First-principles data

Ga3AlNSbAs2 (space group Pm, No. 6) by optB88-vdW (remark: doubtful: it includes the strain energy of another functional's geometry) → energy of mixing from Ga3AlNAs3 and Ga3AlNSb3 in the Pm structure 22.75 meV/atom